{"formula": "FeSi-type PtGa", "xc": "r2SCAN meta-GGA", "superconducting Tc (mu* = 0.10) [K]": 0.00, "superconducting Tc (mu* = 0.16) [K]": 0.00}
{"formula": "Zr5SiSb3", "sg": "P63/mcm, hexagonal", "xc": "PBEsol+SOC", "superconducting Tc (mu* = 0.10) [K]": 0.00, "superconducting Tc (mu* = 0.16) [K]": 0.00}
{"formula": "Nb5Al2C3", "sg": "R-3m, rhombohedral", "xc": "r2SCAN meta-GGA", "superconducting Tc (mu* = 0.10) [K]": 0.56, "superconducting Tc (mu* = 0.16) [K]": 0.00}
{"formula": "Zr2SnC MAX phase", "xc": "r2SCAN meta-GGA", "superconducting Tc (mu* = 0.10) [K]": 0.38, "superconducting Tc (mu* = 0.16) [K]": 0.00}